DFT results

* stannite-type Cu₂HgSiTe₄: DFT (r2SCAN) modulus of rigidity (Hill average) 24.14 GPa, Hill Young's modulus EH 62.98 GPa, elastic tensor component C11 74.72 GPa, elastic tensor component C12 42.46 GPa, elastic tensor component C13 44.28 GPa
* InTiIrO₆ in P4₂nm: hybrid DFT (HSE06) size of the largest magnetic moment inside any iridium atomic sphere 0.86 Bohr magnetons, size of the largest magnetic moment inside any oxygen atomic sphere 0.16 Bohr magnetons
* PdFeOTe in Pmmn, uudd state: DFT (r2SCAN) (remark: doubtful) energy relative to the FM-initialized state 32.54 meV per Fe atom
* MgTa₂N₄ in Cmcm: HSE06 + SOC thermoelectric power of the undoped crystal at 600 K with density-of-states scattering 510 μV/K, thermoelectric power of the undoped crystal at 900 K with density-of-states scattering 139 μV/K
* 1T-zirconium disulphide, S monovacancy, at the chemical potential limit most favorable to the defect: r2SCAN+rVV10 with HSE06 band edges (remark: further charges may be stable) formation energy with the Fermi level at midgap 1.39 eV
* CuAu-ordered InGaSb2 in P-4m2, Sn on Sb's site: r2SCAN+rVV10, against HSE06's band edges acceptor charge transition level referenced to the VBM 0.03 eV, depth of the defect's deepest level from the nearer band edge 0.03 eV
* FePS in P21/c: DFT (r2SCAN) unit cell dimension a 5.499 Å, unit-cell edge length b 5.489 Å, unit-cell parameter c 5.543 Å, β angle of the conventional unit cell 111.1 degrees
* SrAlB₂O₆ in R-3, at 4 gigapascals: DFT-PBEsol D(E) averaged from about 0.2 eV below to about 0.2 eV above EF 0.927 states/eV per atom
* hexagonal copper(II) sulphide: r2SCAN + SOC (remark: The undoped crystal's own electrons and holes change the coefficient by 10 μV/K or more up to 10²¹ per cm³ at 300 K, up to 10²¹ at 600 K and up to 10²¹ at 900 K, and the second set's often at heavier doping and lower temperature too. Those values hang on the overlap, and on giving electrons and holes the same relaxation time. r2SCAN can close a real gap. HSE06 gives these bands no gap) relaxation-time-normalized electrical conductivity of the undoped crystal at 300 K 240 ×10¹⁸ per Ω m s, relaxation-time-normalized electrical conductivity of the undoped crystal at 600 K 230 ×10¹⁸ per Ω m s, relaxation-time-normalized electrical conductivity of the undoped crystal at 900 K 230 ×10¹⁸ per Ω m s
* trigonal MgBr₂(0001)/trigonal Sm₂O₂S(0001) heterointerface, coincidence cell 2: r2SCAN+rVV10 with HSE06 band edges (remark: 4f levels left out) VBM of MgBr₂ relative to Sm₂O₂S -2.22 eV, CBM of MgBr₂ relative to Sm₂O₂S -0.694 eV
* Bi₄B₆O₁₅ in C2/c: the study of doping limits (r2SCAN, against HSE06's band edges) n-type pinning energy below the CBM 1.48 eV
* Ti₂MnIr in P4/mmm: DFT (r2SCAN) bandgap calculated with spin–orbit coupling (SOC) 0.00 eV
* K₂NaGeOF₅ in I4mm, +0.75% (110) biaxial strain: GW (G0W0@r2SCAN) theoretical energy band gap 7.26 eV
* AuBi₂ in I4/mmm: optB86b-vdW crystallographic density Dx 13.05 g/cm³, Fermi-level density of states 0.55 per eV per atom
* Y4NiAg3 in P4/mmm: DFT (r2SCAN) cell volume per atom 22.6 Å³ per atom
* TiCuRhGa in F-43m: PET-OMAD-S (machine-learned potential) lowest zone-centre optic mode frequency (negative when imaginary) 109.1 cm-1